Computed values

With r²SCAN, we obtain for Be2Mg3Se2Te3 (R3m, No. 160) (fixed Be2Cd3Se2Te3 cell) an average distance from each atom to its closest neighbor of 2.548 Å and a ⟨d⟩ from the Mg site to its 4 NNs of 2.690 Å.
With r²SCAN, we obtain for C4GePb5 (I-4m2, No. 119) (+1% biaxial strain parallel to (001), zero out-of-plane strain) an average distance from each atom to its closest neighbor of 2.375 Å, a distance from carbon to the closest atom in its first coordination shell of 2.331 Å and a maximum distance from C to its first-shell neighbors of 2.356 Å.
Calculations on GeLi2Se4Zn (I-42m, No. 121) (fixed Li2ZnGeS4 cell) with HSE06 yield an average distance from each atom to its closest neighbor of 2.328 Å and a ⟨d⟩ from the Se site to its 4 NNs of 2.345 Å.
Calculations on intermetallic Mg2Y3Ag (P4/mmm, No. 123) (fixed Mg2Sc3Ag cell) with r²SCAN yield an average distance from each atom to its closest neighbor of 3.037 Å and an average Y-site bond length (first coordination sphere) of 3.213 Å.
With PBEsol, we obtain for KSbF6 (R-3) (on the lattice of KUF6) an average distance from each atom to its closest neighbor of 2.034 Å and a ⟨d⟩ from the Sb site to its 6 NNs of 1.908 Å.
With PBEsol, we obtain for intermetallic MnCo (Pmmn, No. 59) (fixed MnIr cell) an average distance from each atom to its closest neighbor of 2.548 Å and a ⟨d⟩ from the Co site to its 12 NNs of 2.595 Å.
Calculations on S3Se2Sn4Sr (Immm, No. 71) (fixed SrPb4Se2S3 cell) with r²SCAN yield an average distance from each atom to its closest neighbor of 3.006 Å and a ⟨d⟩ from the Sn site to its 6 NNs of 3.026 Å.
With r²SCAN, we obtain for the (1 1 0) face of rhodium nickel germanide Rh2NiGe (Fm-3m, No. 225) (4.2 Å thin film) an average distance from each atom to its closest neighbor of 2.506 Å, a z_max − z_min of the slab's atomic positions of 2.230 Å and a minimum interatomic distance of 2.493 Å.
Calculations on the intermetallic MoCoGa(1 1 0) surface (F-43m, No. 216) (5.9 Å thin film) with r²SCAN yield an average distance from each atom to its closest neighbor of 2.369 Å, a z_max − z_min of the slab's atomic positions of 4.022 Å and a minimum interatomic distance of 2.332 Å.
Calculations on AuPTe (Cm, No. 8) (ε = +2.4% along [010], all other strain components zero) with PBEsol yield an average distance from each atom to its closest neighbor of 2.498 Å, a distance from gold to the closest atom in its first coordination shell of 2.474 Å and a maximum distance from Au to its first-shell neighbors of 3.140 Å.
With HSE06, we obtain for Ba4C2CuLiO10 (I-42m, No. 121) (ε = +1.5% along [100], all other strain components zero) an average distance from each atom to its closest neighbor of 1.806 Å, a distance from oxygen to the closest atom in its first coordination shell of 1.278 Å and a maximum distance from O to its first-shell neighbors of 1.846 Å.
With HSE06, we obtain for the ordered Cs0.5Rb0.5BrF(1 0 0) surface (I4mm, No. 107) (10.4 Å thin film) an average distance from each atom to its closest neighbor of 2.491 Å, a z_max − z_min of the slab's atomic positions of 15.01 Å and a minimum interatomic distance of 2.157 Å.
Calculations on the ordered In0.4Ga0.6P0.2As0.8(0 1 0) surface (Imm2, No. 44) (10.2 Å thin film) with HSE06 yield an average distance from each atom to its closest neighbor of 2.464 Å, a z_max − z_min of the slab's atomic positions of 8.868 Å and a minimum interatomic distance of 2.429 Å.
With PBEsol, we obtain for intermetallic ErTi2Ga4 (I4/mmm, No. 139) (+1.5% biaxial strain parallel to (001), zero out-of-plane strain) an average distance from each atom to its closest neighbor of 2.719 Å, a distance from erbium to the closest atom in its first coordination shell of 2.898 Å and a maximum distance from Er to its first-shell neighbors of 2.898 Å.
With r²SCAN, we obtain for intermetallic YGa (Cmcm, No. 63) (fixed YSi cell) an average distance from each atom to its closest neighbor of 2.733 Å and a ⟨d⟩ from the Ga site to its 2 NNs of 2.513 Å.
With PBEsol, we obtain for the chromium vanadium niobium nitride CrVNbN3 (I4mm, No. 107) (fixed CrTiNbN3 cell) (remark: doubtful) an average distance from each atom to its closest neighbor of 2.018 Å and a ⟨d⟩ from the V site to its 6 NNs of 2.118 Å.